With PET-OMat-S (machine-learned potential), we obtain for ordered Zr0.5Ti0.5Si in Pmc2_1, orthorhombic a cell volume (8 atoms) of 131.6 Å³.
Calculations on YH2F in P4/mmm, tetragonal with PET-MAD-S 1.6 (machine-learned potential) yield a cell volume (Z = 1) of 78.53 Å³.
With SOGGA, we obtain for RuRhPtAl in F-43m, cubic a cell volume of 223.0 Å³ and a number of atoms in the cell of 16.
Calculations on Pb2SeTe in Fd-3m, cubic with GFN1-xTB (tight binding) yield a cell volume of 1788 Å³ and a number of formula units Z of 16.
With PET-MAD-S 1.6 (machine-learned potential), we obtain for tetragonal CsN3 in I4/mcm, tetragonal a cell volume of 347.6 Å³ and a number of formula units Z of 4.
Calculations on Sc11Ga20MoO48 in F222, orthorhombic with DFT (r2SCAN) yield a cell volume (Z = 4) of 3408 Å³.
Calculations on SO2 in P2_1, monoclinic with HSE06+D3 (remark: doubtful: two programs disagree under rVV10) yield a cell volume of 117.4 Å³, a number of atoms in the cell of 6 and a volume per atom of 19.56 Å³.
Calculations on IrPt4 in I4/m, tetragonal with PET-OMat-S (machine-learned potential) yield a cell volume (Z = 2) of 153.9 Å³.
Calculations on TaVSe5 in I4mm, tetragonal with DFT-PBEsol yield a cell volume of 505.5 Å³, a number of formula units Z of 2 and a volume per atom of 36.11 Å³.
Calculations on GaInB2N4 in Cm, monoclinic with SevenNet-0 (machine-learned potential) yield a cell volume of 151.6 Å³, a number of formula units Z of 2 and a volume per atom of 9.473 Å³.
Calculations on B4PAs2Sb in Pmm2, orthorhombic with DFT-PBEsol yield a cell volume of 112.6 Å³, a number of atoms in the cell of 8 and a volume per atom of 14.07 Å³.
Calculations on Cu7Al in Fm-3m, cubic with DFT (r2SCAN) yield a cell volume (32 atoms) of 376.6 Å³ and a volume per atom of 11.77 Å³.